formula, symmetry, method, remark, result
Mn2B, I4/mcm, MS0, -, volume of the conventional unit cell (12 atoms) 101.1 Å³; volume per atom 8.425 Å³
NaBiO3, R3c, r2SCAN, -, volume of the unit cell (hexagonal axes) 394.8 Å³; number of atoms in the cell 30
Rb3RhClF5, Cm, PET-MAD-S 1.6 (machine-learned potential), -, unit cell volume (Z = 2) 461.9 Å³
Ti2Ir2NiCuAl2, P-4m2, HSE06, -, cell volume 109.3 Å³; number of atoms in the cell 8; volume per atom 13.67 Å³
Au2InSn2Sb, P-4m2, HSE06, -, unit cell volume (6 atoms) 151.8 Å³
TiW7, Cmmm, EAM (force field), -, cell volume 256.9 Å³; number of formula units Z 2
P4Se2S2, C2/c, r²SCAN+D4, -, cell volume V (32 atoms) 795.5 Å³; volume per atom 24.86 Å³
InAlAsBi, Pmm2, PBEsol, -, cell volume (Z = 1) 118.9 Å³
Ga2BiSb, I-42d, optB86b-vdW, -, cell volume 494.4 Å³; number of atoms in the cell 16
Ti6O, P-31m, GFN1-xTB (tight binding), -, volume of the conventional unit cell 110.6 Å³; number of atoms in the cell 7; volume per atom 15.80 Å³
C13H20BNO2, P-1, r²SCAN+rVV10, -, unit cell volume (Z = 2) 592.0 Å³
Ti4Cu, I4/m, MACE-MPA-0 (machine-learned potential), -, volume of the conventional unit cell (Z = 2) 159.8 Å³
Fe8CoRhPt2, C2/m, r2SCAN, -, unit cell volume 306.3 Å³; number of atoms in the cell 24; volume per atom 12.76 Å³
Ta7Nb, I4/mmm, PBEsol, -, volume of the unit cell 282.3 Å³; number of formula units Z 2
SnGe2SiO8, Immm, rigid-ion Morse (force field), -, unit cell volume 235.4 Å³; number of atoms in the cell 24
Na2Ba3O4, R-3m, r²SCAN+rVV10, -, unit cell volume (hexagonal axes) 501.4 Å³; number of atoms in the cell 27; volume per atom 18.57 Å³
Ti2MoB2, P4/mbm, PET-MAD-S 1.6 (machine-learned potential), -, conventional cell volume 115.6 Å³; number of atoms in the cell 10; volume per atom 11.56 Å³
Au2CuSn3, P6_3/mmc, PBEsol, -, cell volume V 252.6 Å³; number of formula units Z 2
AlWTiHf2N5, Imm2, PET-OMat-S (machine-learned potential), -, volume of the conventional unit cell (20 atoms) 207.6 Å³
TiW2Al5, P4/mmm, EAM (force field), -, unit cell volume 136.3 Å³; number of formula units Z 1; volume per atom 17.04 Å³
MgLaScCd, Imm2, PBEsol, -, unit-cell volume 204.9 Å³; number of formula units Z 2
Fe5Co4Ni, P4/m, SevenNet-0 (machine-learned potential), doubtful: it relaxed to a cell whose proportions differ from the given one's by over 8%, unit cell volume (10 atoms) 115.1 Å³
Zr5Al3, I4/mcm, EAM (force field), -, unit cell volume (Z = 4) 688.8 Å³
B1 VC, -, PET-MAD-S 1.6 (machine-learned potential), -, unit cell volume 71.19 Å³; number of atoms in the cell 8